DFT results

formula; symmetry; system; theory; result
T′-lanthanum copper oxide; I4/mmm, no. 139; 3d core orbital of lanthanum, reference: fcc lanthanum, in space group 225; r2SCAN; "initial-state BE shift -3.66 eV; final-state screening contribution to the chemical shift 3.88 eV"
palladous nitrate; P2₁/c, no. 14; 3d core orbital of palladium, reference: palladium, in space group 225; r2SCAN; initial-state BE shift -0.09 eV
ferric orthophosphate; Cmcm, no. 63; 2p core orbital of iron, reference: LaFePO, in space group 129; r2SCAN; initial-state BE shift 1.41 eV
Sr₄IrO₆; R3̄c, no. 167; 3d core orbital of strontium, reference: strontium, in space group 225; r2SCAN; initial-state BE shift -3.15 eV